Calculated properties

| Crystal | Symmetry | Method | E_f [eV/atom] |
|---|---|---|---|
| CaTa2O6 | P-31m | r2SCAN | -3.2 |
| monoclinic lithium gold sulfide LiAuS2 | C2/m, monoclinic | PET-OMat-S (machine-learned potential) | -0.5 |
| hexagonal bismuth tantalum niobium sulfide Bi2Ta3Nb3S12 | P-62m, hexagonal | HSE06 | -1.1 |
| Au2Ga2SiO4 | R-3 | r2SCAN | -1.6 |
| Pd4Ag | Immm | r2SCAN | 0.0 |
| hexagonal cobalt niobium selenide CoNb4Se8 | P6_3/mmc, hexagonal | r2SCAN | -1.0 |
| hexagonal UFeSn intermetallic | P-62m, hexagonal | PET-OMat-S (machine-learned potential) | -0.1 |
| hexagonal titanium iridium nickel silicide Ti3Ir2NiSi3 | P-62m, hexagonal | MACE-MPA-0 (machine-learned potential) | -0.8 |
| NbPt2 | Immm | LDA | -0.7 |
| Pd2AgCu3 | Fddd | BEEF-vdW | -0.1 |
| tetragonal strontium iridium aluminum silicide SrIrAlSi2 | I-4m2, tetragonal | r2SCAN | -0.6 |
| Ba3SrGe2Te8 | Pm | PBEsol | -1.0 |
| monoclinic C8H6Br2HgN4 | P2_1/c, monoclinic | r²SCAN+rVV10 | 0.0 |
| tetragonal C2N2TaTi3 | I4/mmm, tetragonal | PET-OMAD-S (machine-learned potential) | -1.4 |
| monoclinic thallium uranium selenide Tl5USe5 | C2/m, monoclinic | r²SCAN+rVV10 | -0.7 |
| trigonal cesium silver neptunium bromide Cs3Ag2NpBr9 | P-3m1, trigonal | r²SCAN+rVV10 | -1.5 |